formula	space group	system	method	result
K2Rh3S4	Fmmm	-	r²SCAN	volume 22.5 Å^3/atom
CaB2C2	I4/mcm	Li on Ca's site, in the growth that favours it most	r²SCAN with HSE06 band edges	formation energy in the 0 charge state with the Fermi level at the valence band maximum 2.59 eV; formation energy in the -1 charge state with the Fermi level at the valence band maximum 2.61 eV